DFT results

Al₃Cu₂NiZrSc₂ [Amm2, No. 38] by DFT (r2SCAN) => unit cell volume (Z = 2) 292.4 Å³
Ga7NP3Bi3 [R3m] by DFT (PBEsol) => volume of the unit cell (hexagonal axes, 42 atoms) 979.6 Å³
K₂SbAsF₁₀ [P1, No. 1] by r2SCAN+rVV10 => unit cell volume 437.1 Å³, number of atoms in the cell 28, volume per atom 15.61 Å³
CuGeO₃ (copper germanate) [C2/m, No. 12] by r2SCAN+rVV10 => unit cell volume 223.8 Å³, number of formula units Z 4, volume per atom 11.19 Å³
Ti₃CrC₂N₂ [P3m1, No. 156] by MACE-MPA-0 (machine-learned potential) => cell volume 77.94 Å³, number of atoms in the cell 8, volume per atom 9.742 Å³
Sb [I41/amd] by PET-MAD-S 1.6 (machine-learned potential) => volume of the unit cell (4 atoms) 115.2 Å³
W [Im-3m] by TM => cell volume (2 atoms) 31.75 Å³
NbPb₂BiO₆ [Amm2, No. 38] by DFT (PBEsol) => cell volume V (Z = 2) 335.4 Å³, volume per atom 16.77 Å³
Sn₂InAg₄Sb [I4/mmm, No. 139] by PET-OMat-S (machine-learned potential) => volume of the unit cell (Z = 2) 395.7 Å³
NiFe [P6̄m2, No. 187] by PET-OMat-S (machine-learned potential) => conventional cell volume 22.43 Å³, number of atoms in the cell 2
Sr₂SnO₄ (strontium orthostannate) [P2₁/m, No. 11] by r2SCAN+rVV10 => cell volume V (Z = 2) 244.4 Å³
FeRhCu2 [I-4m2] by DFT (r2SCAN) => unit cell volume 99.02 Å³, number of atoms in the cell 8
NbIr₂BiS₈ [Pmn2₁, No. 31] by r2SCAN+D3(BJ) => unit cell volume 493.6 Å³, number of formula units Z 2
Ag₃Au₈ [C2/m, No. 12] by AM05 => conventional cell volume (22 atoms) 376.1 Å³, volume per atom 17.09 Å³
Ru₁₂Gd₂As₇ [P3̄, No. 147] by PBE+U => cell volume (21 atoms) 334.5 Å³
agmantinite (SnMnAg₂S₄) by DFT (r2SCAN) => unit cell volume 377.6 Å³, number of atoms in the cell 16
NbTiN [P4/nmm, No. 129] by DFT (PBEsol) => unit cell volume 74.86 Å³, number of atoms in the cell 6
NbO₂Cl (niobium dioxide chloride) [P2₁/m, No. 11] by r2SCAN+rVV10 => volume of the unit cell (8 atoms) 145.8 Å³
hexagonal-diamond germanium [P6₃/mmc, No. 194] by Tersoff (force field) => cell volume 90.51 Å³, number of atoms in the cell 4, volume per atom 22.63 Å³
SnCdK [Imm2, No. 44] by DFT (r2SCAN) => unit cell volume (Z = 4) 370.4 Å³
Ba₂SiTeSe₃ [P2₁/m, No. 11] by hybrid DFT (HSE06) => unit cell volume 453.3 Å³, number of formula units Z 2
AlCl₃ (aluminum chloride) [C2/m, No. 12] by PBEsol+D3 => volume of the unit cell 341.2 Å³, number of atoms in the cell 16, volume per atom 21.33 Å³
Th₂NBiS [I4̄m2, No. 119] by OFR2 => cell volume (10 atoms) 246.3 Å³
Ba2BiCl [R-3m] by r2SCAN+rVV10 => volume of the conventional unit cell (hexagonal axes, 12 atoms) 474.4 Å³
Ag2SnBr6 [P-31m] by r2SCAN+rVV10 => volume of the unit cell 248.8 Å³, number of atoms in the cell 9
2H-copper gallium oxide [P6₃/mmc, No. 194] by MS2 => volume of the conventional unit cell (8 atoms) 88.97 Å³
AlSc₂N₃ [P3m1, No. 156] by DFT (r2SCAN) => unit-cell volume (Z = 13) 865.0 Å³, volume per atom 11.09 Å³
In₄C₃N [Pm3̄m, No. 221] by DFT (PBEsol) => volume of the unit cell 106.4 Å³, number of formula units Z 1
PdCoTi₂ [Cmmm, No. 65] by HSE12 => unit cell volume 111.4 Å³, number of formula units Z 2
Pb₃SeTe₂ [Pmmn, No. 59] by DFT (r2SCAN) => unit cell volume 397.0 Å³, number of atoms in the cell 12
Ta₄Co₂PdSe₁₂ [C2/m, No. 12] by PET-OMat-S+D3(BJ) (machine-learned potential) => cell volume V 782.5 Å³, number of atoms in the cell 38, volume per atom 20.59 Å³
CuIr [P4mm, No. 99] by DFT (PBEsol) => unit-cell volume 77.11 Å³, number of formula units Z 3